Task: estimate the DFT (PBE) result for NbTi3O8 in C222.
Answer: total magnetic moment 0.47 μB/formula unit

Task: estimate the hybrid DFT (HSE06) result for Ca3IrO6 in Fm-3m (remark: another spin order may be lower).
Answer: total magnetic moment 3.00 μB/formula unit

Task: estimate the HSEsol result for K2CuF4 in I4/mmm (remark: not the ground state).
Answer: total magnetic moment 0.00 μB/formula unit

Q: What does DFT (r2SCAN) give for Sc3As2 in Pnma (remark: the magnetic order is undecided)?
A: The total magnetic moment is 0.84 μB/formula unit.

Q: What does r²SCAN+rVV10 give for NaLi2Ga2O3(BO3) in Cmc2_1?
A: The total magnetic moment is 0.00 μB/formula unit.

Task: estimate the DFT (r2SCAN) result for V4Ni5Sb5 in I-4.
Answer: total magnetic moment 0.00 μB/formula unit

Task: estimate the DFT (r2SCAN) result for AgInTe in Pnma.
Answer: total magnetic moment 0.00 μB/formula unit

Q: What does rVV10 give for TiNb3S4Se4 in P3m1 (remark: doubtful: two programs disagree under rVV10; another spin order may be lower)?
A: The total magnetic moment is 1.72 μB/formula unit.

Task: estimate the DFT (r2SCAN) result for Mg2ScNbO6 in R3.
Answer: total magnetic moment 0.00 μB/formula unit

Q: What does r²SCAN+U give for Ca16Cr15SeO48 in P-1 (remark: the magnetic order is undecided)?
A: The total magnetic moment is 8.0 μB/formula unit.

Task: estimate the DFT (r2SCAN) result for cubic double perovskite Sr2MnTeO6.
Answer: total magnetic moment 0.00 μB/formula unit

Task: estimate the r²SCAN+rVV10 result for Ti9Rh7Bi8 in F-43m (remark: the magnetic order is undecided).
Answer: total magnetic moment 5.00 μB/formula unit